Q: What does r²SCAN give for Ni2GeSb [Pmma, #51]?
A: The total magnetic moment per formula unit is 0.00 Bohr magnetons.

Task: estimate the r2SCAN+U result for Li2VOF4 [Cc].
Answer: total spin moment 1.00 μB/formula unit

Q: What does r2SCAN+rVV10 give for V2Se9 [C2/c]?
A: The net moment per formula unit is 0.00 μB.

Task: estimate the r²SCAN result for Al3CrTi4 [P4/mmm, #123].
Answer: magnetic moment per formula unit 0.35 μB

Q: What does r2SCAN+U+rVV10 give for C10H26Co3N4O20P4 [P-1, #2]?
A: The total magnetic moment per formula unit is 3.00 Bohr magnetons.

Q: What does r2SCANh give for MoTiZnO6 [P21212, #18]?
A: The total magnetic moment per formula unit is 0.00 Bohr magnetons.

Task: estimate the HSE result for TaBa2SbO6 [R3, #146].
Answer: magnetic moment per formula unit 0.00 μB

Q: What does r²SCAN give for CsN3O6 [P1, #1]?
A: The net magnetic moment is 0.00 μB/formula unit.

Task: estimate the r²SCAN result for CaTe2O5 [P21/c, #14].
Answer: magnetic moment 0.00 μB/formula unit

Task: estimate the r2SCAN+rVV10 result for ScAuMgSiS4 [Pnnm, #58].
Answer: total spin moment 0.00 μB/formula unit

Task: estimate the HSE03 result for Ni2Pt [Cmcm, #63].
Answer: magnetic moment per formula unit 2.21 μB

Task: estimate the GGA-PBEsol result for K3Cs2O [Immm, #71].
Answer: total magnetic moment per formula unit 0.00 μB

Task: estimate the r²SCAN result for In2BaSb4 [Pmn21, #31].
Answer: total spin moment 0.00 μB per formula unit

Q: What does r²SCAN give for W2C [I4/mcm]?
A: The total magnetic moment is 0.00 μB/formula unit.

Task: estimate the r2SCAN+rVV10 result for ZrPbO4 [P2/c, #13].
Answer: magnetic moment 0.00 μB/formula unit

Q: What does r2SCAN+U give for ThCu15Sr39NaO64 [P1, #1]?
A: The total magnetic moment is 0.00 μB/formula unit.

Q: What does r²SCAN give for antimony trioxide [P21/m, #11]?
A: The total magnetic moment is 0.00 μB per formula unit.

Task: estimate the r²SCAN result for TlAg2Na [Pmma, #51].
Answer: total spin moment 0.00 μB/formula unit

Task: estimate the r2SCAN+rVV10 result for TiO(CO3) [Imma].
Answer: net moment per formula unit 0.00 μB

Task: estimate the r²SCAN result for Cd2OS [I-42d, #122].
Answer: magnetic moment 0.00 μB/formula unit

Q: What does r²SCAN give for CuSi15N32 [R-3] (remark: the magnetic order is undecided)?
A: The total magnetic moment is 1.00 μB/formula unit.

Q: What does PBE+D3(BJ) give for SnRe2TaSe3S5 [P3m1, #156]?
A: The total magnetic moment is 0.23 μB per formula unit.

Q: What does r²SCAN give for HfNbN2 [R-3m]?
A: The net magnetic moment is 0.00 μB per formula unit.

Task: estimate the PBEsol+SOC result for NiFe7 [R-3m, #166] (remark: another spin order may be lower).
Answer: magnetic moment per formula unit 18.42 μB

Task: estimate the r²SCAN result for CrSnO4 [Cmmm].
Answer: net moment per formula unit 2.00 μB

Q: What does r²SCAN give for Ru2Mn2O7 [Fd-3m, #227] (remark: another spin order may be lower)?
A: The magnetic moment is 13.84 μB/formula unit.

Task: estimate the r2SCAN+rVV10 result for Tl3Cu2Te6 [I4/mmm].
Answer: magnetic moment per formula unit 0.00 μB

Q: What does r²SCAN give for Pd3Sr4P [Pmm2, #25]?
A: The total magnetic moment is 0.00 μB/formula unit.

Q: What does GGA-PBE give for CrPdO2 [R-3m, #166] (remark: in its own antiferromagnetic order)?
A: The total spin moment is 0.00 μB per formula unit.

Q: What does r²SCAN give for L21 InAg2Gd?
A: The total magnetic moment is 0.00 μB per formula unit.

Q: What does r2SCAN+rVV10 give for Ca2Ba3As2Te2 [R-3m, #166]?
A: The magnetic moment is 0.00 μB/formula unit.

Q: What does r²SCAN give for MoRb2OCl5 [I4mm, #107] (remark: other calculations of this phase find no net moment)?
A: The magnetic moment per formula unit is 1.00 μB.